Calculated properties

the RPA on a second structure type (on r2SCAN's orbitals) gives ScLiSb [P4/nmm] a relative energy of the half-Heusler form by the RPA of 187 meV per atom and an absolute RPA energy difference from the half-Heusler form of 187 meV per atom.